{"compound": "tetragonal NdOI", "space_group": "P4/nmm", "method": "rev-vdW-DF2", "cell volume V [Å³]": 147.7, "number of formula units Z": 2, "volume per atom [Å³]": 24.62}
{"compound": "tetragonal AgCuHgSnTe₄", "space_group": "I4̄", "method": "r2SCAN+rVV10", "unit cell volume [Å³]": 503.0, "number of atoms in the cell": 16}
{"compound": "cubic MgPb₃Se₄", "space_group": "P4̄3m", "method": "HSE06 hybrid DFT", "cell volume V (Z = 1) [Å³]": 290.7}
{"compound": "rhombohedral MgCd₃TeSe₃", "space_group": "R3m", "method": "DFT (PBEsol)", "volume of the conventional unit cell (hexagonal axes) [Å³]": 700.5, "number of formula units Z": 3, "volume per atom [Å³]": 29.19}
{"compound": "cubic Ge₆SiO₈", "space_group": "F4̄3m", "method": "HSE06 hybrid DFT", "conventional cell volume (Z = 4) [Å³]": 969.8, "volume per atom [Å³]": 16.16}
{"compound": "tetragonal CaSe₂", "space_group": "I4/mcm", "method": "r2SCAN meta-GGA", "unit cell volume (12 atoms) [Å³]": 295.8}
{"compound": "Cs2CoZn2O4", "space_group": "C2/c", "method": "PBE+U", "unit-cell volume [Å³]": 631.1, "number of atoms in the cell": 36, "volume per atom [Å³]": 17.53}
{"compound": "tetragonal CuMg₃₀MnO₃₂", "space_group": "P4/mmm", "method": "r2SCAN+U", "volume of the unit cell (64 atoms) [Å³]": 598.4}
{"compound": "Hf3SiC", "space_group": "Cmcm", "method": "PET-OMAD-S (machine-learned potential)", "unit cell volume [Å³]": 322.4, "number of formula units Z": 4, "volume per atom [Å³]": 16.12}
{"compound": "monoclinic Ti₄TaWAl₆", "space_group": "C2/m", "method": "TM", "unit cell volume [Å³]": 377.6, "number of atoms in the cell": 24}
{"compound": "tetragonal Ga₃PAs₂", "space_group": "I4̄m2", "method": "DFT (PBEsol)", "unit cell volume [Å³]": 261.3, "number of atoms in the cell": 12}
{"compound": "monoclinic PdAuTe₄", "space_group": "P2/m", "method": "r2SCAN+rVV10", "volume of the unit cell [Å³]": 154.9, "number of formula units Z": 1, "volume per atom [Å³]": 25.82}
{"compound": "FeNiP", "space_group": "P-62m", "method": "DFT (PBE)", "unit cell volume [Å³]": 98.72, "number of atoms in the cell": 9, "volume per atom [Å³]": 10.97}
{"compound": "TiSn2", "space_group": "P6222", "method": "HSE06 hybrid DFT", "unit cell volume (Z = 3) [Å³]": 184.8}
{"compound": "orthorhombic SrMn₂Si₂", "space_group": "Fmmm", "method": "r2SCAN meta-GGA", "cell volume (Z = 4) [Å³]": 392.2, "volume per atom [Å³]": 19.61}
{"compound": "orthorhombic SrCaAuAg", "space_group": "Amm2", "method": "DFT-LDA", "cell volume [Å³]": 208.5, "number of atoms in the cell": 8, "volume per atom [Å³]": 26.06}
{"compound": "Ac2MgSiN4", "space_group": "Pnma", "method": "r2SCAN+rVV10", "cell volume (32 atoms) [Å³]": 472.3}
{"compound": "tetragonal Au₃In", "space_group": "P4/mmm", "method": "r2SCAN+SOC", "conventional cell volume [Å³]": 75.04, "number of formula units Z": 1}
{"compound": "tetragonal Eu₂VO₄(SO₄)", "space_group": "I4̄m2", "method": "r2SCAN meta-GGA", "unit cell volume [Å³]": 336.2, "number of formula units Z": 2}
{"compound": "InAl3AsP3", "space_group": "Amm2", "method": "r2SCAN meta-GGA", "cell volume (16 atoms) [Å³]": 357.1}
{"compound": "triclinic Li₃TlNb₈O₂₂", "space_group": "P1", "method": "r2SCANh", "unit cell volume [Å³]": 415.5, "number of formula units Z": 1}
{"compound": "tetragonal AlRuNi₂C", "space_group": "P4/mmm", "method": "r2SCAN meta-GGA", "unit-cell volume (Z = 1) [Å³]": 56.01}
{"compound": "rhombohedral AgSnP", "space_group": "R3m", "method": "PET-OMat-S+D3(BJ) (machine-learned potential)", "unit-cell volume (hexagonal axes) [Å³]": 239.5, "number of formula units Z": 3}
{"compound": "tetragonal RbCl₄F₅", "space_group": "I4/m", "method": "r2SCAN meta-GGA", "volume of the conventional unit cell [Å³]": 437.6, "number of atoms in the cell": 20, "volume per atom [Å³]": 21.88}
{"compound": "Li2Al2SiGe3O12", "space_group": "P1", "method": "DFT (PBE)", "cell volume [Å³]": 215.8, "number of formula units Z": 1, "volume per atom [Å³]": 10.79}
{"compound": "tetragonal Ta₈GaP₃", "space_group": "P422", "method": "r2SCAN meta-GGA", "unit cell volume (Z = 1) [Å³]": 189.3, "volume per atom [Å³]": 15.78}
{"compound": "tetragonal AgIn₃P₂Te₂", "space_group": "P4̄m2", "method": "HSE06+D3", "cell volume V (8 atoms) [Å³]": 226.2, "volume per atom [Å³]": 28.28}
{"compound": "Fe2CoPd", "space_group": "P4/mmm", "method": "DFT (PBE)", "cell volume V [Å³]": 50.90, "number of formula units Z": 1}
{"compound": "cubic Fr₂PaAt₆", "space_group": "Fm3̄m", "method": "r2SCAN+rVV10", "unit cell volume [Å³]": 1815, "number of atoms in the cell": 36}
{"compound": "hexagonal TaW₂N₃", "space_group": "P6̄2c", "method": "DFT (PBE)", "conventional cell volume (Z = 2) [Å³]": 126.3}
{"compound": "orthorhombic AgClO₄·H₂O", "space_group": "Pbca", "method": "r2SCAN+rVV10", "volume of the conventional unit cell (72 atoms) [Å³]": 802.1}
{"compound": "cubic Ba₃Nb₄O₁₂", "space_group": "Im3̄m", "method": "r2SCAN meta-GGA", "volume of the unit cell (Z = 2) [Å³]": 532.0}